europium aluminum germanide EuAl2Ge2 in P-3m1, no. 164, (11-20) surface plane, 4.2 Å slab by PBEsol => mean distance to the nearest neighbour 2.614 Å, distance between the film's outermost nuclei 2.514 Å, shortest distance between two atoms 2.509 Å
TeOF2 in P21, no. 4 by r2SCAN+rVV10 => formation energy -1.9 eV/atom
HgPbBaO2Br2 in Cm, no. 8 by PBEsol (remark: without LO-TO splitting) => highest zone-center phonon 560 cm-1
Y3Na3TeS8 in R-3m, no. 166 by r2SCAN shifted to the HSE06 gap => refractive index at long wavelengths 2.51, electronic permittivity 6.31, refractive index at 589 nm 2.81, birefringence at long wavelengths 0.259, birefringence at 589 nm 0.432, onset of direct absorption at 1 per μm 2.65 eV
Mn2TaGa intermetallic in Fm-3m, no. 225 by r2SCAN => colour CIELAB (L*) 74, colour CIELAB (a*) 5, colour CIELAB (b*) -3, colour CIELAB (C*) 6
Sm(SeO3)Cl in Pnma, S on Cl's site by DD-RSH-CAM (remark: further charges may be stable; 4f levels left out) => transition level above valence band (0/-1) 3.91 eV, transition level below conduction band (0/-1) 4.02 eV
MnNa2SiO4 in Pc, no. 7, temp. 600 K by r2SCAN+U => lattice thermal conductivity within one 100 nm grain (a) 2.2 W/(m K), lattice thermal conductivity within one 100 nm grain (b) 1.7 W/(m K), lattice thermal conductivity within one 100 nm grain (c) 2.2 W/(m K)
half-Heusler PtScSb by r2SCAN => formation energy -1.3 eV/atom